Computed values

crystal  symmetry  method  interband part of Im ε(ω) at a photon energy of 3 eV  interband part of Im ε(ω) at a photon energy of 5 eV
Sc4PS2  Cmcm, no. 63  DFT-r2SCAN  6.2  6.1